DFT results

PbHgSTe (R3m, no. 160) by GGA-PBEsol → volume of the unit cell (hexagonal axes) 372.5 Å³, number of atoms in the cell 12, volume per atom 31.04 Å³